Computed values

## Mg2Al4Si5O18 (Cccm), Be on Al's site, site 8k at 0.25 0.25 0.25
r2SCAN with HSE06 band edges results
remark: further charges may be stable
(-1/0) acceptor level above the valence band: 2.25 eV
(-1/0) acceptor level below the conduction band: 4.47 eV